Calculated properties

With SevenNet-l3i5 (machine-learned potential), we obtain for PtPb$_2$ (P31m) a cell volume V (9 atoms) of 244.8 Å³. Calculations on Zr$_3$CAs (Cmcm) with PET-OMAD-S (machine-learned potential) yield a unit cell volume of 336.1 Å³ and a number of atoms in the cell of 20. Calculations on WHfO4 (P2/c) with DFT-PBEsol yield a unit cell volume of 138.8 Å³ and a number of atoms in the cell of 12. With r2SCAN+U, we obtain for CaCu$_2$O$_2$ (P4$_1$2$_1$2) a unit-cell volume (Z = 4) of 274.6 Å³. Calculations on SnSi$_3$O$_8$ (P3m1) with DFT-HSE06 yield a conventional cell volume of 231.2 Å³ and a number of atoms in the cell of 12. Calculations on Co$_3$Al$_2$Si (P4/mmm) with DFT-r2SCAN yield a cell volume of 66.18 Å³ and a number of atoms in the cell of 6. Calculations on HfZnGa (Imma) with DFT-r2SCAN yield a unit cell volume (12 atoms) of 195.2 Å³ and a volume per atom of 16.27 Å³. With r2SCAN+rVV10, we obtain for Mg$_3$Ga$_2$Se$_6$ (R3) a volume of the conventional unit cell (hexagonal axes, Z = 3) of 859.6 Å³. Calculations on LaO (Fm-3m) with MS2 yield a cell volume V (Z = 4) of 134.3 Å³. With DFT-PBEsol, we obtain for Sr$_2$Mo$_4$Si$_3$GeC$_2$ (I4mm) a cell volume (24 atoms) of 392.0 Å³. With DFT-PBEsol, we obtain for VCrB$_2$ (Cm) a volume of the unit cell of 271.6 Å³ and a number of atoms in the cell of 32. Calculations on Na4H4TeS3 (P1) with DFT-r2SCAN yield a unit cell volume (Z = 1) of 219.3 Å³. Calculations on NaGeAs (R3m) with DFT-PBEsol yield a unit-cell volume (hexagonal axes) of 210.3 Å³ and a number of formula units Z of 3. With GFN1-xTB (tight binding), we obtain for In5P4Sb (R3m) a unit-cell volume (hexagonal axes) of 836.4 Å³ and a number of formula units Z of 3. Calculations on ThP2S6 (P42/m) with r2SCAN+rVV10 yield a volume of the unit cell of 470.7 Å³ and a number of formula units Z of 2. Calculations on Ba$_7$In$_2$Se$_6$F$_8$ (C2/m) with DFT-r2SCAN yield a conventional cell volume of 1116 Å³ and a number of formula units Z of 2.